Computed values

r2SCAN gives a Mo_Si center in amorphous O45.45Si36.36N18.18 (mean over sites, Fermi level at the valence band's top, against bcc Mo and Si) (remark: the same calculation in HSE06 failed its lab check in oxides; a learned potential made the glass) a formation energy (charge +2) of 3.15 eV, a formation energy (charge +1) of 2.51 eV, a formation energy (charge 0) of 3.83 eV and a formation energy (charge -1) of 6.96 eV. r2SCAN gives antifluorite Li2Te (at 300 K) a lattice thermal conductivity of 8.8 W/(m K), an isotopically pure lattice thermal conductivity of 9.5 W/(m K), a lattice thermal conductivity in 100 nm grains of 5.4 W/(m K), a lattice thermal diffusivity of 5.4 mm²/s, an isochoric heat capacity of 1.62 MJ/(m³ K) and a heat capacity weighted anharmonic linewidth percent of frequency of 1.8. r2SCAN+U predicts that Sr4CoO6 [R-3c, rhombohedral] has a nearest neighbours (Co–O) of 1.96 Å and a nearest neighbours (Sr–O) of 2.43 Å. r2SCAN+rVV10 gives C8H20BNaO4 [P2_12_12, orthorhombic] an electrons per atom (filled shells, H 1s) of 0.7, a band centre from the valence band top (filled shells, H 1s) of -4.59 eV, an electrons per atom (filled shells, B 2p) of 1.1, a band centre from the valence band top (filled shells, B 2p) of -5.42 eV, an electrons per atom (filled shells, C 2p) of 3.0 and a band centre from the valence band top (filled shells, C 2p) of -4.45 eV. r2SCAN+rVV10 gives Na3YI6 [C2, monoclinic] a field gradient Vzz (Y) of -0.85 ×10²¹ V/m² and a field gradient's asymmetry (Y) of 0.61. r2SCAN+rVV10 predicts that BiMnSe3 [P21/m] has a band centre from the Fermi level (filled shells, Se 4p) of -2.98 eV. r2SCAN+U gives Cs3Mo6O2(PO4)2(P2O7)4 [P-1, triclinic] a nearest neighbours (P–O) of 1.50 Å, a nearest neighbours (Mo–O) of 1.85 Å and a nearest neighbours (Cs–O) of 2.97 Å. r2SCAN+SOC predicts that Na substituting for Zr in ZrAgZn2 [P4/mmm] (1 in 8) (remark: doubtful: it includes the strain energy of another functional's geometry) has a substitution energy of 1.52 eV.